Simulation summary

Ba4Ag3Sn in Pmm2, no. 25 by r2SCAN → plasma energy ħω_p 2.29 eV, square root of the mean-square Fermi velocity 3.28 ×10⁵ m/s, bulk resistivity × electron mean free path 32.8 ×10⁻¹⁶ Ω m², lowest free-carrier plasma energy 1.42 eV, maximum plasma frequency 2.78 eV, ρ_0λ along the best axis 23.2 ×10⁻¹⁶ Ω m²